According to r2SCAN with HSE06's shift, In0.6Zn0.21Hf0.19Ox glass (remark: a learned potential made the glass) has a refractive index at 633 nm of 2.094.